Computed values

V12RuSi3 [#47] by DFT (r2SCAN) -> CIELAB lightness 83, a* value 0.00, b* 3, chroma C* 3
glassy aluminum-hafnium-oxygen (25 at.% Al, 12.5 at.% Hf and 62.5 at.% O), As_Al, site-to-site average by DFT (r2SCAN) (remark: the same calculation in HSE06 failed its lab check; a learned potential made the glass) -> (+2/+1) thermodynamic transition level above the valence band edge 1.79 eV, (+1/0) thermodynamic transition level above the valence band edge 0.86 eV, (0/-1) thermodynamic transition level above the valence band edge 3.40 eV, (+2/0) thermodynamic transition level above the valence band edge 1.33 eV
ZnHfN2 [#122] by DFT (r2SCAN) -> εs 11.4
Y2Ir3AuGe4 [#115] by DFT (r2SCAN) -> 4d-projected electron count per Y site in the occupied bands 2.0, centre of gravity of the occupied Y 4d states with respect to the Fermi energy -2.71 eV, 5d-projected electron count per Ir site in the occupied bands 8.1, centre of gravity of the occupied Ir 5d states with respect to the Fermi energy -3.07 eV, 5d-projected electron count per Au site in the occupied bands 9.5, centre of gravity of the occupied Au 5d states with respect to the Fermi energy -5.69 eV
LaSc5Ru4 [P4/mmm] by DFT (r2SCAN) -> CIELAB lightness 74, a* value -2, b* 4, chroma C* 5
V2O5 [#11], non-spin-polarized by r²SCAN+U+rVV10 -> ρ 3.54 g/cm³ [experimental value: V2O5 (Pmmn): density = 3.357 g/cm³]
RbCaBr3 [#62], 300 K by r²SCAN+rVV10 -> frequency at which the normalised accumulated lattice thermal conductivity for 100 nm crystallites reaches 50% 102 cm-1, frequency at which the normalised accumulated lattice thermal conductivity for 100 nm crystallites reaches 90% 141 cm-1
1T-HfSe2 by rVV10 -> lowest zone-centre optic mode frequency (negative when imaginary) 83.18 cm-1
MgTeO4 [P2/c], F on O's site, site 4g at 0.24 0.12 0.59 by hybrid DFT (HSE06) (remark: further charges may be stable) -> (+1/-1) thermodynamic transition level above the valence band edge 2.74 eV, (+1/-1) thermodynamic transition level below the conduction band edge 0.88 eV
Zr4SbN2S [#187] by DFT (r2SCAN) -> mean atoms-in-molecules (AIM) charge on Zr 1.64 e, mean atoms-in-molecules (AIM) charge on Sb -1.17 e, mean atoms-in-molecules (AIM) charge on N -1.98 e, mean atoms-in-molecules (AIM) charge on S -1.44 e
hexagonal carbon(0001)/niobium pentoxide (001) contact by r²SCAN+rVV10 with HSE06 band edges (remark: this method failed a lab check: a barrier's change between two metals on one substrate) -> electron barrier height 0.330 eV, hole barrier height 3.78 eV
C13H8CuF3N2Se [C2/m] by r²SCAN+rVV10 -> 2p-projected electron count per N site in the occupied bands 3.3, centroid of the occupied N 2p PDOS (E_VBM = 0) -5.89 eV, 1s-projected electron count per H site in the occupied bands 0.6, centroid of the occupied H 1s PDOS (E_VBM = 0) -7.32 eV, 3d-projected electron count per Cu site in the occupied bands 9.7, centroid of the occupied Cu 3d PDOS (E_VBM = 0) -1.55 eV
gamma''-NbNi3 [I4/mmm] by DFT (LDA) -> electronic density of states near the Fermi level (within about 0.2 eV) 0.419 states/eV per atom, mean Fermi speed 4.033 10⁵ m/s
Ba2La2O2SeS2 [#12] by DFT (r2SCAN) -> avg. distance from S to its 5 NNs 3.193 Å, avg. distance from Se to its 5 NNs 3.114 Å
LiInO2 [#166] by DFT-PBEsol -> Hill shear modulus 48.62 GPa, Hill Young's modulus EH 126.0 GPa, elastic stiffness constant C11 242.2 GPa, elastic stiffness constant C12 84.49 GPa, elastic stiffness constant C13 42.32 GPa
Rb3TbEr2S6 [#12] by r²SCAN+rVV10 (remark: 4f levels left out) -> calculated smallest direct band-gap energy Eg,dir 3.01 eV
LaHgPO [#129] by DFT (r2SCAN) -> E_form -1.78 eV atom⁻¹
RbHgUCl6 [#163] by hybrid DFT (HSE06) -> calculated smallest direct band-gap energy Eg,dir 1.46 eV
SnAsSe4 [#12], Mössbauer hyperfine parameters of 119Sn by r²SCAN+rVV10 -> δ(Sn) relative to CaSnO3 or SnO2 1.37 mm/s, tin quadrupole splitting Δ -0.23 mm/s, Vzz(Sn) 2.76 ×10²¹ V/m², ηQ(Sn) 0.14
CaCo2B2 [I4/mmm] by DFT (r2SCAN) -> mean atoms-in-molecules (AIM) charge on Ca 1.42 e, mean atoms-in-molecules (AIM) charge on Co -0.17 e, mean atoms-in-molecules (AIM) charge on B -0.54 e
Y4Bi2AsP [P2/m] by r²SCAN+rVV10 -> unscreened Drude plasma energy 2.42 eV, minimum unscreened plasma energy over polarizations 2.20 eV, lowest plasmon energy 15.59 eV, total solar absorptance of an opaque surface 61 %, light transmittance τv of a 10 nm layer 43 %, hyperbolic bandwidth 0.00 eV
junction between InP1−xSbx (x = 0.4375) and gallium antimonide, (001) orientation, at the in-plane lattice constant of GaSb by HSE06 with spin–orbit coupling -> conduction band lineup (GaSb measured from InP0.5625Sb0.4375) 0.413 eV, valence band lineup (InP0.5625Sb0.4375 measured from GaSb) -0.336 eV, calculated bandgap of InP0.5625Sb0.4375 0.513 eV, calculated bandgap of GaSb 0.589 eV
LaRuIn [#189], (10-10) slab, 12.9-Å-thick slab by hybrid DFT (HSE06) -> WF 2.63 eV
V3Co4Zn [P4/mmm] by DFT (r2SCAN) -> ε″ (interband, 0.5 eV) 58, ε″ (interband, 0.75 eV) 34, ε″ (interband, 1 eV) 26, ε″ (interband, 1.25 eV) 25, ε″ (interband, 1.5 eV) 29, ε″ (interband, 2 eV) 37